DFT results

We ran r²SCAN+D3(BJ) on the neutral point defect Va$_\text{O}$ (site 8 of 10) in V$_2$NbTaO$_{10}$ (space group P1) (28-atom supercell, elemental reference states) (remark: doubtful: it includes the strain energy of another functional's geometry) and found that its defect formation enthalpy ΔH$_f$ is 1.90 eV.
We ran HSE06 on a neutral Li interstitial in InAl3Sb4 (space group I-42m) (32-atom cell, from the pure elements) (remark: doubtful: it includes the strain energy of another functional's geometry) and found that its defect formation enthalpy ΔH$_f$ is 0.50 eV.
We ran PBEsol on the neutral point defect Rh$_\text{Pt}$ in PtRh (space group P4/nmm) (rhodium-rich, 32 atoms/cell) and found that its defect formation enthalpy ΔH$_f$ is -0.04 eV.
We ran mBEEF on the neutral point defect v$_\text{Ni}$ in ZnNi$_4$Sc (space group F$\bar{4}$3m) (24-atom supercell, elemental reference states) (remark: doubtful: it includes the strain energy of another functional's geometry) and found that its defect formation enthalpy ΔH$_f$ is 1.64 eV.